Calculated properties

* C<sub>3</sub>K<sub>2</sub>N<sub>3</sub>NaS<sub>3</sub> in R3: r2SCAN differential Raman cross-section per unit volume of the most intense peak above 50 cm⁻¹ 90.9 10⁻⁹ per cm and steradian, total Raman scattering efficiency above 50 cm⁻¹ (excluding LO modes) 488.9 10⁻⁹ per cm and steradian, area of the most intense Raman band as a percentage of the total spectral area 19 %, highest Γ-point phonon frequency without LO–TO splitting 2126 1/cm